Formula, Space group, Theory, Remark, Total magnetization per formula unit [μ_B]
ZnCu8Pb3O8, P2, r2SCAN+U, -, 0.00
Ru2VZr, P4/mmm, LDA (VWN), another spin order may be lower, 0.53
AsTeCl, P21/c, r2SCAN+D4, -, 0.00
TiTaO4, Cmmm, GGA-PBE, -, 0.75
BeNb4C2, Cmcm, r²SCAN, -, 0.00
Sc2MoN, R-3m, r²SCAN, -, 0.00
AlCrGaInO6, R3, DFT-LDA, another spin order may be lower, 3.0
Co5Ge, Amm2, HISS, doubtful: the cell isn't fully relaxed; another spin order may be lower, 9.65